Calculated properties

CsTlTeF6 (P3) by r2SCAN meta-GGA => formation enthalpy -2.39 eV atom⁻¹
NiCo3S4 (R3m) by r2SCAN+rVV10 => formation enthalpy -0.41 eV atom⁻¹
tetragonal Ti-Zn-Al compound Ti4ZnAl4 (I4/mmm) by r2SCAN meta-GGA => formation enthalpy -0.36 eV atom⁻¹
cubic TaMnSb (tantalum manganese antimonide) (F-43m) by r2SCAN meta-GGA => formation enthalpy -0.04 eV atom⁻¹
rhombohedral SnSi7C3Ge5 (R3m) by HSE06 hybrid DFT => formation enthalpy 0.37 eV atom⁻¹
monoclinic Cu2Mg11O13 (copper magnesium oxide) (C2/m) by r2SCAN meta-GGA => formation enthalpy -2.60 eV atom⁻¹
tetragonal Pt-Pd-Ni compound Pt4PdNi5 (P4/mmm) by HSE06 hybrid DFT (remark: doubtful: it includes the strain energy of another functional's geometry) => formation enthalpy -0.29 eV atom⁻¹
tetragonal Mn3AuN (manganese gold nitride) (P-4m2) by DFT-LDA (remark: doubtful: it includes the strain energy of another functional's geometry) => formation enthalpy -0.08 eV atom⁻¹